Computed values

Hole-type charge carriers in Hf3PN6 [Cmc21] was studied in HSE06 + SOC, where its thermoelectric power (TEP) at 600 K with doping of 1e+18 per cubic centimetre equals 6 uV/K, its thermoelectric power (TEP) at 600 K with doping of 1e+19 per cubic centimetre equals 6 uV/K, its thermoelectric power (TEP) at 600 K with doping of 1e+20 per cubic centimetre equals 5 uV/K and its thermoelectric power (TEP) at 600 K with doping of 1e+21 per cubic centimetre equals -2 uV/K.
Conduction-band electrons in Cu2CdGeTe2S2 [Fmm2] was studied in HSE06 + SOC, where its thermoelectric power (TEP) at 600 K with doping of 1e+18 per cubic centimetre equals -441 uV/K, its thermoelectric power (TEP) at 600 K with doping of 1e+19 per cubic centimetre equals -251 uV/K and its thermoelectric power (TEP) at 600 K with doping of 1e+20 per cubic centimetre equals -100 uV/K.
Electrons in C10H12O14Y2 [P-1] was studied in r2SCAN + SOC (remark: The electrons are so heavy that they may hop rather than move in bands, which the calculation assumes), where its thermoelectric power (TEP) at 600 K with doping of 1e+18 per cubic centimetre equals -748 uV/K, its thermoelectric power (TEP) at 600 K with doping of 1e+19 per cubic centimetre equals -549 uV/K, its thermoelectric power (TEP) at 600 K with doping of 1e+20 per cubic centimetre equals -350 uV/K and its thermoelectric power (TEP) at 600 K with doping of 1e+21 per cubic centimetre equals -136 uV/K.
Electrons in Ge [P43212] was studied in HSE06 + SOC, where its thermoelectric power (TEP) at 600 K with doping of 1e+18 per cubic centimetre equals -454 uV/K, its thermoelectric power (TEP) at 600 K with doping of 1e+19 per cubic centimetre equals -267 uV/K, its thermoelectric power (TEP) at 600 K with doping of 1e+20 per cubic centimetre equals -149 uV/K and its thermoelectric power (TEP) at 600 K with doping of 1e+21 per cubic centimetre equals -98 uV/K.
Hole-type charge carriers in chalcopyrite CdSiSb2 was studied in HSE06 + SOC, where its thermoelectric power (TEP) at 600 K with doping of 1e+18 per cubic centimetre equals 462 uV/K, its thermoelectric power (TEP) at 600 K with doping of 1e+19 per cubic centimetre equals 276 uV/K, its thermoelectric power (TEP) at 600 K with doping of 1e+20 per cubic centimetre equals 137 uV/K and its thermoelectric power (TEP) at 600 K with doping of 1e+21 per cubic centimetre equals 56 uV/K.
Conduction-band electrons in cubic rubidium hexafluorotitanate(IV) was studied in HSE06 + SOC (remark: The electrons are so heavy that they may hop rather than move in bands, which the calculation assumes), where its thermoelectric power (TEP) at 600 K with doping of 1e+18 per cubic centimetre equals -894 uV/K, its thermoelectric power (TEP) at 600 K with doping of 1e+19 per cubic centimetre equals -696 uV/K, its thermoelectric power (TEP) at 600 K with doping of 1e+20 per cubic centimetre equals -497 uV/K and its thermoelectric power (TEP) at 600 K with doping of 1e+21 per cubic centimetre equals -297 uV/K.
Within HSE06 + SOC, holes in LiBaZr2F11 [I4/m] (remark: The holes are so heavy that they may hop rather than move in bands, which the calculation assumes) is found to have a thermoelectric power (TEP) at 600 K with doping of 1e+18 per cubic centimetre of 781 uV/K, a thermoelectric power (TEP) at 600 K with doping of 1e+19 per cubic centimetre of 583 uV/K, a thermoelectric power (TEP) at 600 K with doping of 1e+20 per cubic centimetre of 384 uV/K and a thermoelectric power (TEP) at 600 K with doping of 1e+21 per cubic centimetre of 184 uV/K.
Electrons in cubic La2O3 [Ia-3] was studied in HSE06 + SOC, where its thermoelectric power (TEP) at 600 K with doping of 1e+18 per cubic centimetre equals -520 uV/K, its thermoelectric power (TEP) at 600 K with doping of 1e+19 per cubic centimetre equals -324 uV/K and its thermoelectric power (TEP) at 600 K with doping of 1e+20 per cubic centimetre equals -145 uV/K.